Calculated properties

Formula	Symmetry	System	Theory	Remark	Result
Au3CsRb2	P4/mmm, No. 123	-	r²SCAN	-	energy above hull 19 meV/atom; cohesive energy 2.40 eV/atom; density 6.91 g/cm³; formation energy with spin-orbit coupling -0.259 eV/atom
Mg2Nb2O8Sr	R3m, No. 160	-	HSE06	-	theoretical smallest direct gap 5.270 eV
Ca0.5Pb0.5HfO3/LaScO3 interface, strained to Ca0.5Pb0.5HfO3 (001)	-	-	a dielectric-dependent hybrid with spin–orbit coupling	-	hole barrier from the first layer into the second 1.027 eV; theoretical first layer's gap 4.387 eV; theoretical second layer's gap 6.171 eV
NbNiPt	Pma2, No. 28	-	HSE06	-	theoretical band gap 0.00 eV
Cl11FrSn5	C2/m, No. 12	-	r2SCAN+rVV10	-	field gradient Vzz (Fr) -16.0 ×10²¹ V/m²; field gradient's asymmetry (Fr) 0.81
Ca2PbSeSrTe3	Pm, No. 6	-	PBEsol	-	electron effective mass 0.38 electron masses
FeSi-type rhodium germanide	-	electrons	r2SCAN with spin–orbit coupling	The undoped crystal's own electrons and holes change the coefficient by 10 μV/K or more up to 10²¹ per cm³ at 300 K, up to 10²¹ at 600 K and up to 10²¹ at 900 K, and the second set's often at heavier doping and lower temperature too. Those values, of which some even have their sign reversed, hang on the overlap, and on giving electrons and holes the same relaxation time. HSE06 gives these bands no gap	highest power factor over relaxation time (300 K) 0.84 ×10¹⁰ W/(m K² s); highest power factor over relaxation time (600 K) 2.6 ×10¹⁰ W/(m K² s); highest power factor over relaxation time (900 K) 5.3 ×10¹⁰ W/(m K² s)
CrGa2N3	C2/m, No. 12	-	r²SCAN	doubtful	electron effective mass 0.37 electron masses
Fm-3m CaS(100) on I4/mmm Ca2ZnN2(001)	-	-	r2SCAN+rVV10	-	work of separation 0.514 J/m²; shortest distance across 2.46 Å; interface dipole 0.603 eV
Ga3SnSr2	Fmmm, No. 69	-	r²SCAN	-	states at Fermi level with spin-orbit coupling 0.23 per eV per atom
MnAu3Mg	P21/m	on the lattice of MnAu3Al	PBEsol+DMFT	-	largest lasting moment of a d shell in the paramagnet 3.715 μB; largest instantaneous moment of a d shell 3.814 μB
LuRhF6	Fm-3m	-	r²SCAN	-	electrons per atom (filled shells, Lu 5d) 1.0; band centre from the valence band top (filled shells, Lu 5d) -4.77 eV; electrons per atom (filled shells, Lu 4f) 14; band centre from the valence band top (filled shells, Lu 4f) -2.50 eV; electrons per atom (filled shells, Rh 4d) 7.0; band centre from the valence band top (filled shells, Rh 4d) -1.77 eV
InOCl/SiH bilayer	-	-	r2SCAN+rVV10 with HSE06 band edges	this method failed a lab check: barrier for holes	hole barrier from the lower sheet into the upper 3.17 eV
Na1.5Li1.5InF6 garnet	-	-	r²SCAN	-	distance to the next valence band 0.00 eV
CoCuGaO4	Imma, No. 74	at 600 K	r2SCAN+U	-	lattice thermal conductivity (a) 13 W/(m K); lattice thermal conductivity (b) 12 W/(m K); lattice thermal conductivity (c) 13 W/(m K)
LaPaRb2S4	P2/m, No. 10	-	r2SCAN+rVV10	-	electrons per atom (filled shells, Rb 4p) 6.0; band centre from the Fermi level (filled shells, Rb 4p) -12.66 eV; electrons per atom (filled shells, La 5d) 1.8; electrons per atom (filled shells, La 4f) 0.2; band centre from the Fermi level (filled shells, La 4f) -3.38 eV; electrons per atom (filled shells, Pa 6d) 2.3
CFTSe (110)	I-42m, No. 121	-	r²SCAN	may be polar	surface energy 0.44 J/m²
PdP2	C2/c	P vacancy, in the growth that favours it most	r2SCAN with HSE06 band edges	further charges may be stable	formation energy with Fermi level at valence band top (charge 0) 3.27 eV; formation energy with Fermi level at valence band top (charge -1) 3.60 eV; formation energy with Fermi level at valence band top (charge -2) 4.73 eV; formation energy with Fermi level at valence band top (charge -3) 6.09 eV
Au2Nb2Ti	I4/mmm, No. 139	-	r²SCAN	-	resistivity from phonons at 300 K (in the basal plane) 39.02 μΩ cm; resistivity from phonons at 300 K (along c) 84.34 μΩ cm; electron-phonon coupling constant λ 0.673; electrons' mean free path at 300 K 2.646 nm
O4Sc2Y (130)	Cmcm, No. 63	-	r2SCAN+rVV10	-	surface energy 1.37 J/m²
Ba5O15Ta4 (01-11)	P-3m1, No. 164	outermost layer O, subsurface Ba, from the bulk band edges	HSE06	-	surface electron affinity -0.16 eV
Mg6ZrO8	Fm-3m	Co on Zr's site, in the growth that favours it most	r2SCAN with HSE06 band edges	The perfect crystal gains by a distortion that a defect or a carrier set off in another calculation, so it is probably unstable at 0 K, and these numbers are for the undistorted form; Its formation energy is below zero at every Fermi level, so either the crystal takes up this defect in bulk, or a competing phase that would limit it isn't listed	formation energy with Fermi level at valence band top (charge +1) -2.61 eV; formation energy with Fermi level at valence band top (charge 0) -1.62 eV; formation energy with Fermi level at valence band top (charge -1) 0.89 eV; formation energy with Fermi level at valence band top (charge -2) 6.00 eV; formation energy with Fermi level at valence band top (charge -3) 12.47 eV
GeMgTe2	R-3m, No. 166	N(Te) center, in the growth that favours it most	r2SCAN+rVV10 with HSE06 band edges	-	formation energy with Fermi level in mid gap 1.93 eV
GaMgO4Rh	P4_122, No. 91	-	HSE06	-	theoretical band gap 3.14 eV